We ran r2SCAN+rVV10 on TlBr₂ (space group Pnna) (remark: without LO-TO splitting) and found that its ω_max(Γ) is 201 cm⁻¹.

We ran r2SCAN+U on Mn7F18 (space group P-1) and found that its stiffness coefficient c11 is 58.5 GPa, its stiffness coefficient c12 is 18.9 GPa, its stiffness coefficient c13 is 14.7 GPa, its stiffness coefficient c22 is 72.6 GPa, its stiffness coefficient c23 is 19.0 GPa and its stiffness coefficient c33 is 34.0 GPa.

When the (100) sodium indium tungstate surface (space group P2/c) (a half-occupied layer of Na termination above O) is calculated with DFT (r2SCAN), the out-of-plane displacement of outer sodium atoms (positive away from the slab centre) is -0.33 Å.

When Hf2ON2 (space group C2/m) is calculated with r2SCAN with spin–orbit coupling, the valence-band spin splitting is 0.00 meV, the valence-band linear Rashba/Dresselhaus spin-splitting coefficient is 0.00 eV Å, the conduction-electron spin splitting is 0.00 meV and the conduction-band spin-splitting coefficient α is 0.00 eV Å.